Calculated properties

When interstitial Mg in CaMgSi [Pnma] is calculated with r2SCAN with HSE06 band edges (remark: further charges may be stable), the transition level above valence band (+2/+1) is 0.24 eV, the transition level below conduction band (+2/+1) is 0.05 eV, the transition level above valence band (+1/0) is 0.28 eV and the transition level below conduction band (+1/0) is 0.01 eV. When Nb_Si in BeSiAsP [I2₁2₁2₁] is calculated with HSE06 hybrid DFT, the transition level above valence band (+1/0) is 0.40 eV, the transition level below conduction band (+1/0) is 1.12 eV, the transition level above valence band (0/-1) is 1.29 eV and the transition level below conduction band (0/-1) is 0.24 eV. When Va_In in InCu₃BaS₄ [Ama2] is calculated with HSE06 hybrid DFT, the transition level above valence band (-1/-2) is 0.53 eV, the transition level below conduction band (-1/-2) is 1.50 eV, the transition level above valence band (-2/-3) is 1.35 eV and the transition level below conduction band (-2/-3) is 0.67 eV. We ran HSE06 hybrid DFT on Al on Si's site next to Se on Si's site in diamond cubic Si [Fd-3m] (remark: at or just beyond a band edge in HSE06) and found that its transition level above valence band (0/-1) is 1.22 eV and its transition level below conduction band (0/-1) is -0.08 eV. We ran HSE06 hybrid DFT on Va_Ge in CdBeGe₂P₄ [I4̄] (2b site (0, 0, 0.5)) (remark: further charges may be stable) and found that its transition level above valence band (+2/0) is 0.10 eV and its transition level below conduction band (+2/0) is 1.61 eV. We ran r2SCAN+rVV10 with HSE06 band edges on O_As in ordered InAs₀.₇₅P₀.₂₅ [P4̄3m] and found that its transition level above valence band (+1/0) is 0.65 eV and its transition level below conduction band (+1/0) is 0.00 eV. When Hᵢ in tetragonal strontium magnesium molybdate is calculated with r2SCAN with HSE06 band edges (remark: further charges may be stable), the transition level above valence band (+1/0) is 2.89 eV and the transition level below conduction band (+1/0) is 0.66 eV. We ran HSE06 hybrid DFT on F on Se's site in AgZnInSe3 [Cm] (site 2a at 0.5 0 0.27) and found that its transition level above valence band (+1/0) is 0.94 eV and its transition level below conduction band (+1/0) is 0.01 eV. We ran HSE06 hybrid DFT on Va_Y in yttrium metaborate [Ibam] (remark: further charges may be stable) and found that its transition level above valence band (+1/-2) is 1.86 eV, its transition level below conduction band (+1/-2) is 5.07 eV, its transition level above valence band (-2/-3) is 2.06 eV and its transition level below conduction band (-2/-3) is 4.87 eV. We ran HSE06 hybrid DFT on interstitial Sn in MgSnN2 [Pna21] and found that its transition level above valence band (+1/0) is 2.24 eV and its transition level below conduction band (+1/0) is 0.03 eV. When Mg_La in lanthanum silver oxysulfide [P4/nmm] is calculated with r2SCAN with HSE06 band edges (remark: The perfect crystal gains by a distortion that a defect or a carrier set off in another calculation, so it is probably unstable at 0 K, and these numbers are for the undistorted form), the transition level above valence band (0/-1) is 0.02 eV and the transition level below conduction band (0/-1) is 2.35 eV. When Mg_Si-Fᵢ in alpha-quartz silica is calculated with r2SCAN meta-GGA (remark: Mg_Si–F_i(-3) may not be converged; Mg_Si–F_i can rearrange into a lower defect), the transition level above valence band (-2/-3) is 3.83 eV. When Ti_Si in glassy Na₂₂.₂₂Si₂₂.₂₂O₅₅.₅₆ (at.%) (arithmetic mean over sites) is calculated with r2SCAN meta-GGA (remark: the same calculation in HSE06 failed its lab check; a learned potential made the glass), the transition level above valence band (+1/0) is -0.31 eV, the transition level above valence band (0/-1) is 3.89 eV and the transition level above valence band (-1/-2) is 4.59 eV. When Biᵢ in MgBi₂O₄ [C2/m] is calculated with DD-RSH-CAM, the transition level above valence band (+3/-1) is 3.10 eV and the transition level below conduction band (+3/-1) is 0.97 eV. When Sc_Hf-Y_Hf in monoclinic hafnium oxide [P2₁/c] is calculated with HSE06 hybrid DFT (remark: the host may rearrange around Sc_Hf–Y_Hf(+1)), the transition level above valence band (+1/0) is 0.39 eV and the transition level below conduction band (+1/0) is 5.30 eV. We ran r2SCAN with HSE06 band edges on Li_Zn in Sc₂ZnS₄ [Fd3̄m] and found that its transition level above valence band (0/-1) is 0.05 eV and its transition level below conduction band (0/-1) is 1.52 eV. When S_O-Si_Ga in beta-gallium oxide [C2/m] is calculated with PBE0 (remark: S_O–Si_Ga(+5) has rearranged away from the named sites; S_O–Si_Ga(+5) may not be converged; the host may rearrange around S_O–Si_Ga(+5)), the transition level above valence band (+5/+3) is 1.37 eV. We ran r2SCAN with HSE06 band edges on Hᵢ in Th₂S₅ [Pbcn] and found that its transition level above valence band (+1/-1) is 1.90 eV and its transition level below conduction band (+1/-1) is 0.84 eV. We ran r2SCAN with HSE06 band edges on Hᵢ in strontium aluminate [P2₁] and found that its transition level above valence band (+1/-1) is 4.08 eV and its transition level below conduction band (+1/-1) is 1.87 eV. When O_P in ordered ZnGe₀.₅Si₀.₅P₂ [I4̄] is calculated with HSE06 hybrid DFT, the transition level above valence band (+1/0) is 0.98 eV, the transition level below conduction band (+1/0) is 0.91 eV, the transition level above valence band (0/-1) is 0.99 eV and the transition level below conduction band (0/-1) is 0.90 eV. We ran HSE06 hybrid DFT on Sc_Ga-Hᵢ in wurtzite gallium nitride and found that its transition level above valence band (+1/-1) is 2.75 eV and its transition level below conduction band (+1/-1) is 0.44 eV. We ran HSE06 hybrid DFT on P on Si's site in Bi2Si3O9 [P63/m] and found that its transition level above valence band (+1/0) is 4.42 eV, its transition level below conduction band (+1/0) is 0.67 eV, its transition level above valence band (0/-1) is 4.61 eV and its transition level below conduction band (0/-1) is 0.48 eV. When Li_Mg in InMg₂AgTe₄ [I4̄2m] is calculated with r2SCAN+rVV10 with HSE06 band edges, the transition level above valence band (0/-1) is 0.15 eV and the transition level below conduction band (0/-1) is 1.91 eV. When Sc_Mg in rutile magnesium fluoride [P4₂/mnm] is calculated with HSE06 hybrid DFT, the transition level above valence band (+1/0) is 7.68 eV and the transition level below conduction band (+1/0) is 1.80 eV. When B_Al-Li_Al in wurtzite aluminum nitride [P6₃mc] is calculated with HSE06 hybrid DFT, the transition level above valence band (0/-1) is 1.17 eV, the transition level below conduction band (0/-1) is 4.43 eV, the transition level above valence band (-1/-2) is 2.08 eV and the transition level below conduction band (-1/-2) is 3.52 eV. When S_P in BaP₃ [C2/m] (Wyckoff 8j, x = 0.08, y = 0.27, z = 0.71) is calculated with HSE06 hybrid DFT (remark: further charges may be stable), the transition level above valence band (+1/-1) is 0.97 eV and the transition level below conduction band (+1/-1) is 0.19 eV. We ran HSE06 hybrid DFT on Va_Si in HgAg₂SiS₄ [I4̄2m] and found that its transition level above valence band (+2/0) is 0.94 eV, its transition level below conduction band (+2/0) is 0.59 eV, its transition level above valence band (0/-1) is 1.17 eV, its transition level below conduction band (0/-1) is 0.36 eV, its transition level above valence band (-1/-2) is 1.18 eV and its transition level below conduction band (-1/-2) is 0.35 eV. When Oᵢ in V₂O₉Se₂ [P2₁/c] is calculated with r2SCAN+rVV10 with HSE06 band edges, the transition level above valence band (+4/+3) is 0.02 eV and the transition level below conduction band (+4/+3) is 3.28 eV. We ran HSE06 hybrid DFT on Sn_As in Ba₃Si₂As₄ [C2/c] (crystallographic site 8f, atomic coordinates (0.25, 0.2, 0.29)) and found that its transition level above valence band (+3/+1) is 0.17 eV, its transition level below conduction band (+3/+1) is 1.15 eV, its transition level above valence band (+1/0) is 0.53 eV, its transition level below conduction band (+1/0) is 0.79 eV, its transition level above valence band (0/-1) is 1.01 eV and its transition level below conduction band (0/-1) is 0.31 eV. We ran r2SCAN with HSE06 band edges on S on Zn's site in Cd4ZnS5 [R3m] and found that its transition level above valence band (-1/-2) is 1.87 eV and its transition level below conduction band (-1/-2) is 0.33 eV. We ran HSE06 hybrid DFT on Va_O in natrotantite (Ta₄Na₂O₁₁) (crystallographic site 36f, atomic coordinates (0.03, 0.28, 0.53)) (remark: further charges may be stable) and found that its transition level above valence band (+2/+1) is 4.22 eV, its transition level below conduction band (+2/+1) is 0.79 eV, its transition level above valence band (+1/0) is 4.47 eV and its transition level below conduction band (+1/0) is 0.54 eV. We ran HSE06 hybrid DFT on O on F's site in YIrF6 [R-3] and found that its transition level above valence band (+1/0) is 0.33 eV, its transition level below conduction band (+1/0) is 4.16 eV, its transition level above valence band (0/-1) is 2.23 eV and its transition level below conduction band (0/-1) is 2.27 eV.